Simulation summary

| formula | space group | system | functional | avg. dopant–NN distance (4 neighbors) [Å] | change in cell volume per atom [%] |
|---|---|---|---|---|---|
| rhombohedral La$_{3}$BiO$_{6}$ | R-3 | bromine-on-oxygen substitution (site 2 of 2), site fraction 1/24 | HSE06 | 3.146 | 1.915 |